* magnesium hexafluoroarsenate (P1̄): r²SCAN+rVV10 phonon contribution to the Helmholtz free energy (T = 50 K) 67 meV per atom, phonon contribution to the Helmholtz free energy (T = 100 K) 65 meV per atom, phonon contribution to the Helmholtz free energy (T = 200 K) 54 meV per atom, phonon contribution to the Helmholtz free energy (T = 298 K) 37 meV per atom, phonon contribution to the Helmholtz free energy (T = 600 K) -53 meV per atom, phonon contribution to the Helmholtz free energy (T = 1000 K) -227 meV per atom
* Ca2MnWO6 (R3): r²SCAN+U phonon contribution to the Helmholtz free energy (T = 50 K) 62 meV per atom, phonon contribution to the Helmholtz free energy (T = 100 K) 60 meV per atom, phonon contribution to the Helmholtz free energy (T = 200 K) 51 meV per atom, phonon contribution to the Helmholtz free energy (T = 298 K) 33 meV per atom, phonon contribution to the Helmholtz free energy (T = 600 K) -57 meV per atom, phonon contribution to the Helmholtz free energy (T = 1000 K) -234 meV per atom
* alpha-divanadium carbide: r2SCAN phonon contribution to the Helmholtz free energy (T = 50 K) 73 meV per atom, phonon contribution to the Helmholtz free energy (T = 100 K) 73 meV per atom, phonon contribution to the Helmholtz free energy (T = 200 K) 66 meV per atom, phonon contribution to the Helmholtz free energy (T = 298 K) 52 meV per atom, phonon contribution to the Helmholtz free energy (T = 600 K) -24 meV per atom, phonon contribution to the Helmholtz free energy (T = 1000 K) -180 meV per atom
* BaSrPtO3 (C2/m): r2SCAN phonon contribution to the Helmholtz free energy (T = 50 K) 45 meV per atom, phonon contribution to the Helmholtz free energy (T = 100 K) 41 meV per atom, phonon contribution to the Helmholtz free energy (T = 200 K) 25 meV per atom, phonon contribution to the Helmholtz free energy (T = 298 K) 0.0 meV per atom, phonon contribution to the Helmholtz free energy (T = 600 K) -118 meV per atom, phonon contribution to the Helmholtz free energy (T = 1000 K) -333 meV per atom
* K3SbSeS3 (R3c): r²SCAN+rVV10 phonon contribution to the Helmholtz free energy (T = 50 K) 27 meV per atom, phonon contribution to the Helmholtz free energy (T = 100 K) 22 meV per atom, phonon contribution to the Helmholtz free energy (T = 200 K) -2 meV per atom, phonon contribution to the Helmholtz free energy (T = 298 K) -36 meV per atom, phonon contribution to the Helmholtz free energy (T = 600 K) -185 meV per atom, phonon contribution to the Helmholtz free energy (T = 1000 K) -442 meV per atom
* Ca₂GaRhO₅ (Cmc2₁): r2SCAN phonon contribution to the Helmholtz free energy (T = 50 K) 64 meV per atom, phonon contribution to the Helmholtz free energy (T = 100 K) 63 meV per atom, phonon contribution to the Helmholtz free energy (T = 200 K) 55 meV per atom, phonon contribution to the Helmholtz free energy (T = 298 K) 40 meV per atom, phonon contribution to the Helmholtz free energy (T = 600 K) -45 meV per atom, phonon contribution to the Helmholtz free energy (T = 1000 K) -212 meV per atom
* MnIn₂TiO₆ (R3): r²SCAN+U phonon contribution to the Helmholtz free energy (T = 50 K) 62 meV per atom, phonon contribution to the Helmholtz free energy (T = 100 K) 61 meV per atom, phonon contribution to the Helmholtz free energy (T = 200 K) 52 meV per atom, phonon contribution to the Helmholtz free energy (T = 298 K) 36 meV per atom, phonon contribution to the Helmholtz free energy (T = 600 K) -52 meV per atom, phonon contribution to the Helmholtz free energy (T = 1000 K) -225 meV per atom
* Ba2ZnSbAs (P21/m): r²SCAN+rVV10 phonon contribution to the Helmholtz free energy (T = 50 K) 18 meV per atom, phonon contribution to the Helmholtz free energy (T = 100 K) 10 meV per atom, phonon contribution to the Helmholtz free energy (T = 200 K) -20 meV per atom, phonon contribution to the Helmholtz free energy (T = 298 K) -62 meV per atom, phonon contribution to the Helmholtz free energy (T = 600 K) -234 meV per atom, phonon contribution to the Helmholtz free energy (T = 1000 K) -523 meV per atom
* SrIrO₄ (Pbcm): r2SCAN phonon contribution to the Helmholtz free energy (T = 50 K) 63 meV per atom, phonon contribution to the Helmholtz free energy (T = 100 K) 61 meV per atom, phonon contribution to the Helmholtz free energy (T = 200 K) 51 meV per atom, phonon contribution to the Helmholtz free energy (T = 298 K) 33 meV per atom, phonon contribution to the Helmholtz free energy (T = 600 K) -59 meV per atom, phonon contribution to the Helmholtz free energy (T = 1000 K) -236 meV per atom
* FeCoAs (P6̄2m): r2SCAN phonon contribution to the Helmholtz free energy (T = 50 K) 35 meV per atom, phonon contribution to the Helmholtz free energy (T = 100 K) 33 meV per atom, phonon contribution to the Helmholtz free energy (T = 200 K) 17 meV per atom, phonon contribution to the Helmholtz free energy (T = 298 K) -9 meV per atom, phonon contribution to the Helmholtz free energy (T = 600 K) -132 meV per atom, phonon contribution to the Helmholtz free energy (T = 1000 K) -354 meV per atom
* TcH₃C₂O₂Cl₂ (P1̄): r²SCAN+rVV10 phonon contribution to the Helmholtz free energy (T = 50 K) 153 meV per atom, phonon contribution to the Helmholtz free energy (T = 100 K) 151 meV per atom, phonon contribution to the Helmholtz free energy (T = 200 K) 142 meV per atom, phonon contribution to the Helmholtz free energy (T = 298 K) 127 meV per atom, phonon contribution to the Helmholtz free energy (T = 600 K) 55 meV per atom, phonon contribution to the Helmholtz free energy (T = 1000 K) -85 meV per atom
* CaGeIrO₆ (P3̄1c): r2SCAN phonon contribution to the Helmholtz free energy (T = 50 K) 72 meV per atom, phonon contribution to the Helmholtz free energy (T = 100 K) 71 meV per atom, phonon contribution to the Helmholtz free energy (T = 200 K) 63 meV per atom, phonon contribution to the Helmholtz free energy (T = 298 K) 48 meV per atom, phonon contribution to the Helmholtz free energy (T = 600 K) -32 meV per atom, phonon contribution to the Helmholtz free energy (T = 1000 K) -193 meV per atom